Computed values

| compound | symmetry | theory | hole effective mass along c [mₑ] | b-axis hole effective mass [mₑ] |
|---|---|---|---|---|
| (H3O)CF3SO3 | P21/c, No. 14 | r²SCAN+rVV10 | 5.5 | 12 |